Compound, Space group, Method, Result
L12 LuPt3, -, PET-OMAD-S (machine-learned potential), G_H 84.58 GPa; Hill Young's modulus E_H 221.0 GPa; second-order elastic constant C11 263.5 GPa; second-order elastic constant C12 153.9 GPa; second-order elastic constant C44 113.2 GPa; Poisson's ratio ν_H in the Hill approximation 0.307
CdHfRe2Fe2, Pm, PBEsol, V/N 15.0 Å³/atom
Cu2ZnAl2, "P-3m1, #164", PBEsol, density ρ 5.74 g/cm^3; density of states at the Fermi level 0.17 per eV per atom
TaTe2, "R3m, #160", r2SCAN+rVV10, heat of formation -0.41 eV atom⁻¹